| compound | space group | method | remark | result |
|---|---|---|---|---|
| NaCN2H | Pbcm | DFT (r2SCAN) | - | C11 44.9 GPa; C12 23.3 GPa; C13 11.3 GPa; C22 91.7 GPa; C23 21.9 GPa; C33 49.0 GPa |
| SrMgFe(PO4)2 | P-1 | r²SCAN+U | - | C45 -3.7 GPa; C46 -0.5 GPa; C56 5.6 GPa |
| Pd2SnS3 | P-3m1 | DFT (r2SCAN) | - | C11 85.4 GPa; C12 54.9 GPa; C13 38.1 GPa; C33 69.3 GPa; C44 33.2 GPa; C14 6.3 GPa |
| Zn4Ga3Al4 | Amm2 | DFT (r2SCAN) | - | C11 122 GPa; C12 56.2 GPa; C13 50.1 GPa; C22 135 GPa; C23 41.3 GPa; C33 130 GPa |
| La2In3Al | Fmmm | DFT (r2SCAN) | - | C44 50.1 GPa; C55 49.5 GPa; C66 52.4 GPa |
| MnIr5 | Amm2 | DFT (r2SCAN) | - | C44 173 GPa; C55 87.4 GPa; C66 112 GPa |
| Rh6CuGa5 | Cmmm | DFT (r2SCAN) | - | C44 99.4 GPa; C55 102 GPa; C66 71.6 GPa |
| Mg4MnSe5 | Cm | r²SCAN+rVV10 and HSE06 | - | C11 83.3 GPa; C12 33.2 GPa; C13 39.0 GPa; C22 79.1 GPa; C23 42.7 GPa; C33 73.5 GPa |
| Hf8RuTe6 | Pmmn | DFT (r2SCAN) | - | C11 114 GPa; C12 51.7 GPa; C13 24.1 GPa; C22 136 GPa; C23 37.8 GPa; C33 116 GPa |
| Zr3Pd2Si4 | C2/m | DFT (r2SCAN) | - | C11 209 GPa; C12 156 GPa; C13 109 GPa; C22 245 GPa; C23 109 GPa; C33 251 GPa |
| Ag3AuTe2 | P-1 | r²SCAN+rVV10 | - | C44 10.1 GPa; C55 13.1 GPa; C66 31.0 GPa; C14 -0.5 GPa; C15 1.9 GPa; C16 1.4 GPa |
| Cu3TaTe3S | R3m | r²SCAN+rVV10 | - | C11 85.7 GPa; C12 28.3 GPa; C13 20.1 GPa; C33 63.0 GPa; C44 24.2 GPa; C14 1.2 GPa |
| WTe3O12 | P2 | DFT (r2SCAN) | - | C46 -10.1 GPa |
| pseudowollastonite-type strontium germanate | C2/c | DFT (r2SCAN) | - | C11 99.9 GPa; C12 39.7 GPa; C13 60.0 GPa; C22 98.0 GPa; C23 61.1 GPa; C33 140 GPa |
| vaterite-type yttrium borate | C2/c | DFT (r2SCAN) | - | C44 122 GPa; C55 125 GPa; C66 95.7 GPa; C15 1.1 GPa; C25 -3.3 GPa; C35 7.9 GPa |
| Y3Ga11 | Immm | DFT (r2SCAN) | - | C11 101 GPa; C12 59.5 GPa; C13 71.9 GPa; C22 118 GPa; C23 54.4 GPa; C33 98.0 GPa |
| CuZn6Ga | P4/mmm | DFT (r2SCAN) | elastically unstable | C11 140 GPa; C12 71.6 GPa; C13 67.2 GPa; C33 141 GPa; C44 -13.9 GPa; C66 0.4 GPa |
| SrSb2F10 | Cc | r²SCAN+rVV10 | - | C46 -6.5 GPa |
| AlVO3 | P-1 | r²SCAN+U | - | C44 106 GPa; C55 99.1 GPa; C66 127 GPa; C14 -0.6 GPa; C15 -10.9 GPa; C16 -3.8 GPa |
| Sr2Ru2GeN | Immm | DFT (r2SCAN) | - | C11 164 GPa; C12 115 GPa; C13 34.1 GPa; C22 295 GPa; C23 29.8 GPa; C33 117 GPa |
| cuprous oxide | P2_1/m | DFT (r2SCAN) | - | C44 75.6 GPa; C55 24.0 GPa; C66 17.8 GPa; C15 10.8 GPa; C25 13.6 GPa; C35 41.8 GPa |
| CoRuGa2 | P4/mmm | DFT (r2SCAN) | - | C11 336 GPa; C12 107 GPa; C13 138 GPa; C33 307 GPa; C44 123 GPa; C66 85.4 GPa |
| Cr2VS4 | Cm | DFT (r2SCAN) | - | C44 67.8 GPa; C55 57.5 GPa; C66 57.0 GPa; C15 -11.8 GPa; C25 9.2 GPa; C35 19.8 GPa |
| potassium tetrasilicate | P-1 | DFT (r2SCAN) | - | C44 17.0 GPa; C55 17.8 GPa; C66 16.7 GPa; C14 1.6 GPa; C15 1.9 GPa; C16 -1.0 GPa |
| La2Ni3IrSi4 | P-4m2 | DFT (r2SCAN) | - | C11 245 GPa; C12 63.5 GPa; C13 103 GPa; C33 198 GPa; C44 103 GPa; C66 50.4 GPa |
| BaPt2Sb | R-3m | r²SCAN+rVV10 | - | C11 150 GPa; C12 81.3 GPa; C13 42.9 GPa; C33 100 GPa; C44 19.0 GPa; C14 -3.1 GPa |
| Sc2RuCu2 | I4/mmm | DFT (r2SCAN) | - | C11 213 GPa; C12 84.8 GPa; C13 85.4 GPa; C33 194 GPa; C44 56.1 GPa; C66 66.9 GPa |
| C12H10Cl2N2O4Pd | P-1 | r²SCAN+rVV10 | - | C24 30.6 GPa; C25 -14.5 GPa; C26 -5.6 GPa; C34 41.6 GPa; C35 -15.4 GPa; C36 -8.9 GPa |
| Ca3In2P4 | Pnnm | DFT (r2SCAN) | - | C44 47.5 GPa; C55 42.0 GPa; C66 29.4 GPa |
| PdAlCrO6 | P42nm | DFT (r2SCAN) | - | C11 304 GPa; C12 225 GPa; C13 156 GPa; C33 496 GPa; C44 133 GPa; C66 223 GPa |
| Ca3Pd4Ga7 | C2/m | DFT (r2SCAN) | - | C44 38.8 GPa; C55 26.4 GPa; C66 29.8 GPa; C15 -5.5 GPa; C25 -4.5 GPa; C35 4.5 GPa |
| Ta3MoMn2 | P4/mmm | DFT (r2SCAN) | - | C11 423 GPa; C12 156 GPa; C13 147 GPa; C33 442 GPa; C44 73.9 GPa; C66 82.4 GPa |